Simulation summary

DFT-r2SCAN run on CaLa4Y3S8 (R-3m) finished: free-carrier plasma frequency = 4.42 eV, rms Fermi velocity ⟨v_F²⟩^(1/2) = 5.99 ×10⁵ m/s, interconnect figure of merit ρλ = 16.4 ×10⁻¹⁶ Ω m², minimum plasma frequency = 4.39 eV, maximum plasma frequency = 4.46 eV, resistivity × MFP along the best axis = 16.1 ×10⁻¹⁶ Ω m²
DFT-r2SCAN run on Rh3Bi2S2 (C2/m) finished: free-carrier plasma frequency = 2.48 eV, rms Fermi velocity ⟨v_F²⟩^(1/2) = 3.95 ×10⁵ m/s, interconnect figure of merit ρλ = 34.4 ×10⁻¹⁶ Ω m², minimum plasma frequency = 1.83 eV, maximum plasma frequency = 2.96 eV, resistivity × MFP along the best axis = 24.7 ×10⁻¹⁶ Ω m²
DFT-r2SCAN run on Nb2IrPd (P4/mmm) finished: free-carrier plasma frequency = 6.80 eV, rms Fermi velocity ⟨v_F²⟩^(1/2) = 5.97 ×10⁵ m/s, interconnect figure of merit ρλ = 6.89 ×10⁻¹⁶ Ω m², minimum plasma frequency = 6.70 eV, maximum plasma frequency = 7.02 eV, resistivity × MFP along the best axis = 6.89 ×10⁻¹⁶ Ω m²
DFT-r2SCAN run on LaPdAl5 (P4/mmm) finished: free-carrier plasma frequency = 5.04 eV, rms Fermi velocity ⟨v_F²⟩^(1/2) = 7.43 ×10⁵ m/s, interconnect figure of merit ρλ = 15.7 ×10⁻¹⁶ Ω m², minimum plasma frequency = 3.56 eV, maximum plasma frequency = 5.64 eV, resistivity × MFP along the best axis = 13.1 ×10⁻¹⁶ Ω m²
DFT-r2SCAN run on La2Rh4Sn3Ge (P-4m2) finished: free-carrier plasma frequency = 3.83 eV, rms Fermi velocity ⟨v_F²⟩^(1/2) = 4.43 ×10⁵ m/s, interconnect figure of merit ρλ = 15.7 ×10⁻¹⁶ Ω m², minimum plasma frequency = 2.31 eV, maximum plasma frequency = 4.40 eV, resistivity × MFP along the best axis = 12.0 ×10⁻¹⁶ Ω m²
DFT-r2SCAN run on CaLa3Pt8 (R3m) finished: free-carrier plasma frequency = 3.22 eV, rms Fermi velocity ⟨v_F²⟩^(1/2) = 3.88 ×10⁵ m/s, interconnect figure of merit ρλ = 19.3 ×10⁻¹⁶ Ω m², minimum plasma frequency = 3.17 eV, maximum plasma frequency = 3.30 eV, resistivity × MFP along the best axis = 18.5 ×10⁻¹⁶ Ω m²
r2SCAN+rVV10 run on Hg2Ga2I7 (P1) finished: free-carrier plasma frequency = 1.43 eV, rms Fermi velocity ⟨v_F²⟩^(1/2) = 3.79 ×10⁵ m/s, interconnect figure of merit ρλ = 93.7 ×10⁻¹⁶ Ω m², minimum plasma frequency = 0.55 eV, maximum plasma frequency = 2.08 eV, resistivity × MFP along the best axis = 44.1 ×10⁻¹⁶ Ω m²
DFT-r2SCAN run on CuZn4Al (Fmmm) finished: free-carrier plasma frequency = 6.06 eV, rms Fermi velocity ⟨v_F²⟩^(1/2) = 9.48 ×10⁵ m/s, interconnect figure of merit ρλ = 13.7 ×10⁻¹⁶ Ω m², minimum plasma frequency = 5.62 eV, maximum plasma frequency = 6.55 eV, resistivity × MFP along the best axis = 11.9 ×10⁻¹⁶ Ω m²